Nb2BC [No. 63]
functional: r2SCAN meta-GGA
volume of the conventional unit cell: 184.2 Å³
number of formula units Z: 4